First-principles data

We ran DFT (r2SCAN) on amorphous Ni0.6Fe0.34Cu0.06 (remark: a learned potential made the glass; some cells are partly ordered) and found that its vibrational entropy at 300 K is 3.67 k_B per atom and its energy of zero-point motion is 35.7 meV atom⁻¹.

We ran r2SCAN+rVV10 on amorphous Se0.66Sb0.24Ge0.1 (remark: a learned potential made the glass) and found that its vibrational entropy at 300 K is 5.21 k_B per atom and its energy of zero-point motion is 24.3 meV atom⁻¹.